First-principles data

r²SCAN run on Hf4AlCN4 [I4mm] finished: density = 11.96 g/cm³, mean distance to the nearest neighbour = 2.141 Å, lattice constant a = 3.179 Å, lattice constant c = 22.23 Å, mean distance from the Al site to its 6 nearest neighbours = 2.165 Å